Compound  Symmetry  Case  Functional  γ [mJ/(mol K²)]  lab value
monoclinic Hf8Ni4As3P  Cm  -0.75% equibiaxial strain in (001)  PBEsol+DMFT  26.91  -
Ni3Te2Se4  C2/m  (110) surface, 3.6 Å film  PBEsol+DMFT  29.610  -
CrRu6Sn  P4/mmm  -  PBEsol+DMFT  28.896  -
tetragonal MgVCo4Ga2  P4/mmm  -  PBEsol+DMFT  27.608  -
tetragonal Pb2NbTaO6  P4/mmm  at 8 GPa  PBEsol+DMFT  12.14  -
CrNi3Se2S2  Cmm2  -  PBEsol+DMFT  32.256  -
tetragonal ScTiCu4Al2  I41/amd  (110) face, d_slab = 4.3 Å  PBEsol+DMFT  27.112  -
orthorhombic PtPdGe2  Pmn21  +1.5% equibiaxial strain in (001)  PBEsol+DMFT  2.380  -
orthorhombic Hf2Mo  Cmcm  -1% [010] uniaxial strain  PBEsol+DMFT  8.184  -
SrRhNiBiSb  P4/nmm  +2.25% shear strain between [100] and [001]  PBEsol+DMFT  8.835  -
orthorhombic HfZr2Ti2N5  Immm  -  PBEsol+DMFT  10.42  -
cubic NbN  Pm-3m  -  PBEsol+DMFT  4.574  NbN (phase not stated): Sommerfeld coefficient 2.6 mJ/(mol K²) (low-temperature specific heat)